crystal & space group & functional & result \\
\hline
Al1 Cu4 Ga3 Zr4 & No. 215 & r2SCAN & K0 121 GPa \\
Mg3 S2 Te4 Zn3 & No. 1 & PBEsol & CBM effective mass 0.15 mₑ \\
Ba1 La1 Ni1 O6 P1 & No. 8 & PBEsol+DMFT & max. long-lived d moment (PM state) 1.873 Bohr magnetons; maximum equal-time d-shell moment 1.909 Bohr magnetons \\
Ag2 Ge1 S1 Se2 & No. 36 & r2SCAN & index of refraction for a-polarized light 2.876; n (E ∥ b) 2.878; refractive index for light polarized along the c axis 3.032 \\